1. Tl6WO12 in R-3: r2SCAN+rVV10 magnetic moment per formula unit 0.00 μB
2. VFe in Cmmm, orthorhombic: DFT-PBEsol magnetic moment per formula unit 0.00 μB
3. Ag3CrCl2F6 in C2/m: r2SCAN+U magnetic moment per formula unit 1.01 μB
4. Ho3Fe4Ge4 in Immm, orthorhombic: DFT-r2SCAN (remark: 4f moments left out) magnetic moment per formula unit 0.00 μB
5. MgAl3 in Pm-3m, cubic: DFT-r2SCAN magnetic moment per formula unit 0.00 μB
6. L10 PtFe: DFT-r2SCAN (remark: not the ground state) magnetic moment per formula unit 0.00 μB
7. LaCo3Pd2 in Cmmm, orthorhombic: r2SCAN+rVV10 (remark: another spin order may be lower) magnetic moment per formula unit 5.05 μB
8. C15 TmPt2: SCAN (remark: 4f moments left out) magnetic moment per formula unit 0.00 μB
9. CrB-type HfAl in Cmcm: DFT-r2SCAN magnetic moment per formula unit 0.00 μB
10. Ru15Os16IrSi32 in Im-3m, cubic: DFT-r2SCAN magnetic moment per formula unit 0.00 μB
11. NbCrB4 in Cmmm, orthorhombic: DFT-r2SCAN magnetic moment per formula unit 0.00 μB
12. MgFeTe2 in P-4m2: revPBE (remark: not the ground state) magnetic moment per formula unit 4.00 μB
13. K2InAlSe4 in I-42m, tetragonal: r2SCAN+rVV10 magnetic moment per formula unit 0.00 μB
14. Li2Mg3Zn2P4 in P-42m, tetragonal: r2SCANh magnetic moment per formula unit 0.00 μB
15. CsRb2K(TeO3)2 in P-3, trigonal: r2SCAN+rVV10 magnetic moment per formula unit 0.00 μB
16. Li4Ag2Mn2O7 in C2: PBE+U (remark: another spin order may be lower) magnetic moment per formula unit 8.00 μB
17. Sm2MnRhO6 in P2_1/c, monoclinic: DFT-r2SCAN (remark: 4f moments left out) magnetic moment per formula unit 0.00 μB
18. rock-salt AgF: DFT-HSE06 magnetic moment per formula unit 0.00 μB
19. ZnTiMoO6 in R3, rhombohedral: r2SCANh magnetic moment per formula unit 0.00 μB
20. CaSiO3 in P2_1/c, monoclinic: DFT-r2SCAN magnetic moment per formula unit 0.00 μB
21. DySBr in R-3m: DFT-PBE (remark: 4f moments left out) magnetic moment per formula unit 0.00 μB
22. Fe7Co in Cmmm: DFT-r2SCAN magnetic moment per formula unit 20.37 μB
23. Sr8Fe2O7N2 in C2/m, monoclinic: DFT-r2SCAN magnetic moment per formula unit 0.00 μB
24. Heusler LiNi2Ge in Fm-3m: DFT-r2SCAN (remark: the magnetic order is undecided) magnetic moment per formula unit 0.23 μB